When Cu4CaS3 in #63 is calculated with DFT (r2SCAN), the zz component of the Ca electric-field-gradient tensor in its principal axis system is -1.49 ×10²¹ V/m², the asymmetry parameter η of the Ca EFG tensor is 0.35, the Ca NQCC (absolute value) is 1.47 MHz and the highest Ca NQR frequency is 0.310 MHz.
When Rh4ZrLa2Sb3 in #115 is calculated with DFT (r2SCAN), the zz component of the La electric-field-gradient tensor in its principal axis system is 4.65 ×10²¹ V/m², the asymmetry parameter η of the La EFG tensor is 0.50, the La NQCC (absolute value) is 23.2 MHz, the highest La NQR frequency is 4.84 MHz, the zz component of the Zr electric-field-gradient tensor in its principal axis system is 8.05 ×10²¹ V/m² and the asymmetry parameter η of the Zr EFG tensor is 0.00.
We ran r²SCAN+rVV10 on CaZn3Sb3 in P63/m and found that its reflection dip wavelength λ_dip is 720 nm and its reflectivity at the dip wavelength is 26 %.
When InCu3Ag2 in #189 is calculated with DFT (PBEsol), the atomic volume is 14.8 Å^3/atom.
When an Al substitutional on Hf in hafnium disulphide in #166 is calculated with r²SCAN+rVV10 with HSE06 band edges (remark: further charges may be stable), the (0/-1) acceptor level above the valence band is 0.25 eV and the (0/-1) acceptor level below the conduction band is 1.57 eV.
When LaNiCuGe2 in P4/nmm is calculated with DFT (r2SCAN), the volume-normalized absorption cross section of a small nanosphere in water (400–700 nm) is 18 μm²/μm³ and the volume-normalized absorption cross section of a small nanosphere in water (700–1350 nm) is 8.1 μm²/μm³.
We ran MACE-MPA-0 (machine-learned potential) on neutral Tl on the Rb site in TlRbS in #160 (relative to the pure elements, supercell of 36 atoms) and found that its formation energy is 1.00 eV.
When VTi3C4 (201) in #65 (outermost layer VTi3C4, subsurface VTi3C4) is calculated with DFT (r2SCAN), the half the trace of the surface stress tensor (tensile positive) is 3.6 N/m.
When AlHfY in #129 is calculated with DFT (r2SCAN), the calculated band gap Eg is 0.00 eV.
When NiTi4Ge3 in #140 is calculated with DFT (r2SCAN), the Ti 3d contribution to N(EF) in states per eV per Ti atom is 1.06, the Ni 3d contribution to N(EF) in states per eV per Ni atom is 0.38, the Ge 4s contribution to N(EF) in states per eV per Ge atom is 0.010 and the Ge 4p contribution to N(EF) in states per eV per Ge atom is 0.11.
We ran HSE06 + SOC on InxGa1−xAs (x = 0.0625)/ZnxMg1−xSe (x = 0.6875), coherently strained to (110)-oriented GaAs and found that its ΔEv (In0.0625Ga0.9375As relative to Zn0.6875Mg0.3125Se) is 1.211 eV, its calculated Eg(In0.0625Ga0.9375As) is 1.203 eV and its calculated Eg(Zn0.6875Mg0.3125Se) is 2.597 eV.
When AlMgRb2Ge2 in #115 is calculated with DFT (r2SCAN), the bulk elastic modulus is 18 GPa.
When CrLiFr2Cl6 in #164 is calculated with r²SCAN+U+rVV10, the Weiss constant θ is -4.6 K.
We ran r²SCAN with HSE06 band edges on O on Br's site in TbBi2O4Br in P4/mmm (in the growth that favours it most) (remark: further charges may be stable) and found that its defect formation energy at the valence band maximum (q = +1) is 0.95 eV and its defect formation energy at the valence band maximum (q = -1) is 2.60 eV.
We ran r²SCAN+rVV10 with HSE06 band edges on monolayer HfS2 on IrTe2 (remark: this method failed a lab check: a barrier's change between two contacts, against spectra) and found that its electron Schottky barrier is 0.299 eV and its hole Schottky barrier is 1.75 eV.
We ran r²SCAN + SOC on CB electrons in Bi2Te2S in #11 (remark: The undoped crystal's own electrons and holes change the coefficient by 10 μV/K or more up to 10¹⁹ per cm³ at 300 K, up to 10²⁰ at 600 K and up to 10²⁰ at 900 K, and the second set's often at heavier doping and lower temperature too. Those values hang on the gap, and on giving electrons and holes the same relaxation time. r2SCAN usually makes a gap too narrow. HSE06 gives these bands a gap of 0.18 eV) and found that its S at carrier concentration 1e+18 cm⁻³ and T = 600 K is -162 uV/K, its S at carrier concentration 1e+19 cm⁻³ and T = 600 K is -173 uV/K, its S at carrier concentration 1e+20 cm⁻³ and T = 600 K is -175 uV/K and its S at carrier concentration 1e+21 cm⁻³ and T = 600 K is -49 uV/K.
When Sb substituting for Pt in B20 PtAl in P213 (1 in 16) is calculated with DFT (r2SCAN), the density of states within about 0.4 eV of the Fermi energy is 0.229 states/eV per atom.
We ran DFT (r2SCAN) on RuMoV in #129 and found that its free-carrier plasma frequency is 4.85 eV, its r.m.s. Fermi speed is 4.44 ×10⁵ m/s, its product of resistivity and mean free path is 10.0 ×10⁻¹⁶ Ω m², its smallest principal plasma frequency is 4.38 eV, its largest principal plasma frequency is 5.07 eV and its resistivity × MFP along the best axis is 8.95 ×10⁻¹⁶ Ω m².
When RbSrCO3F in #187 is calculated with DFT (r2SCAN), the maximum polar-mode LO frequency ωLO is 1521 cm-1.
When PdRhSi2 in #26 is calculated with DFT (r2SCAN), the ⟨ε2^inter⟩ (800–2500 nm) is 13.
When CrH2F2 in #12 is calculated with r²SCAN+U+rVV10, the E_hull is 78 meV per atom and the crystallographic density Dx is 2.56 g cm⁻³.
When ScRhPdGa in I-4m2 is calculated with DFT (r2SCAN), the interband contribution to ε2 at 0.5 eV is 26, the interband contribution to ε2 at 0.75 eV is 21, the interband contribution to ε2 at 1 eV is 20, the interband contribution to ε2 at 1.25 eV is 24, the interband contribution to ε2 at 1.5 eV is 21 and the interband contribution to ε2 at 2 eV is 17.
We ran DFT (r2SCAN) on AgCuBa in #187 and found that its Re(ε) at 633 nm is -6.9 and its optical dielectric constant (imaginary part, 633 nm) is 13.
When a P substitutional on S in CdAg2GeS4 in #33 is calculated with the study of a defect (r²SCAN, against HSE06's band edges), the formation energy of the defect with the Fermi level at mid-gap, under growth conditions that favour it is 1.11 eV.